Computed values

ScAuO2 [P63/mmc] by revTPSS → calculated band gap E_g 1.89 eV